Computed values

r2SCAN meta-GGA predicts that the Nb–vacancy pair moving on the Al sublattice in fcc aluminum (No. 225) has an energy barrier for three-dimensional migration of 2.08 eV, a highest transition-state energy among solute hops of 2.08 eV, a Q (diffusion) of 2.72 eV, an energy required to form a vacancy of 0.79 eV and an impurity-vacancy binding energy (positive for attraction) of 0.15 eV. r2SCAN meta-GGA gives the Re–vacancy pair moving on the Ta sublattice in rocksalt tantalum carbide (No. 225) (remark: The lowest form has the vacancy as far from the guest as the definition allows, so they may repel, and be kept together only by the definition) an energy barrier for three-dimensional migration of 4.69 eV and a highest transition-state energy among solute hops of 3.92 eV. HSE06 hybrid DFT predicts that Ge migration by the vacancy mechanism in Y2O3 (Ia-3) (bixbyite, on Y's site, paired with a vacancy of Y, charge -2) has an energy barrier for three-dimensional migration of 2.50 eV and a highest transition-state energy among solute hops of 2.04 eV. HSE06 hybrid DFT predicts that N migration by the interstitial mechanism in MgO (rock-salt, charge +1, unpaired electrons: 2) (remark: this method missed its lab check) has a migration barrier in all three dimensions of 2.66 eV. r2SCAN meta-GGA predicts that Cl_i migration in ordered zincblende GaInAs2 (No. 115) (1+ charge state) has a migration energy in the (0 0 1) plane of 1.19 eV and a three-dimensional diffusion barrier (upper limit) of 1.46 eV. r2SCAN meta-GGA gives Be migration by the vacancy mechanism in ZnTe (F-43m) (zinc-blende, on Zn's site, paired with a vacancy of Zn, charge -2) an energy barrier for three-dimensional migration of 1.59 eV and a highest transition-state energy among solute hops of 1.59 eV. HSE06 on a learned potential's paths gives vacancy-mediated Ba self-diffusion in BaTi2O5 (barium dititanate) (No. 5) (ion charge: 2, path: the easiest) an Em of 2.61 eV. RPA+ on HSE06's orbitals gives F_i migration in rutile titanium dioxide (1- charge state) (remark: In r2SCAN a form with the displaced host atom further from the guest, or the host further rearranged, lies up to 0.2 eV below the lowest compact form; this method missed its lab check) a diffusion barrier along [0 0 1] of 0.25 eV. RPA+ on r2SCAN's orbitals predicts that Mo_i migration in wurtzite zinc oxide (3+ charge state, unpaired electrons: 3) (remark: In r2SCAN a form with the displaced host atom further from the guest, or the host further rearranged, lies up to 0.2 eV below the lowest compact form; this method missed its lab check) has a diffusion barrier in the (0 0 1) plane of 1.24 eV. HSE06 on a learned potential's paths predicts that vacancy-mediated Sr self-diffusion in Sr3P6O6N8 (No. 147) (ion charge: 2, path: the easiest) has an Em of 2.22 eV. RPA+ on HSE06's orbitals predicts that Br_i migration in diamond-cubic germanium (1+ charge state) (remark: The program warned of gap_may_close; not checked against measurements) has a migration barrier in all three dimensions of 1.69 eV. r2SCAN on a learned potential's paths predicts that Al migration by the interstitial mechanism in MgAl2 (I41/amd) (path: the easiest) has an Em of 0.00 eV. RPA+ on HSE06's orbitals predicts that In_i migration in wurtzite aluminum nitride (1+ charge state) (remark: r2SCAN's barrier changed by +0.47 eV from the smaller supercell to the larger, so it may not be converged in the cell's size; r2SCAN's value in the smaller cell, where this and the later corrections are taken, differs from the larger cell's by 0.49 eV; this method missed its lab check) has a diffusion barrier in the (0 0 1) plane of 0.49 eV. CCSD(T) embedded in RPA+ predicts that F_i migration in rhombohedral lanthanum aluminate (1- charge state) (remark: this method missed its lab check) has a migration barrier in all three dimensions of 0.94 eV. CCSD(T) embedded in RPA+ gives Na migration by the interstitial mechanism in YF3 (orthorhombic, charge +1) (remark: this method missed its lab check) a diffusion barrier along [0 1 0] of 1.25 eV.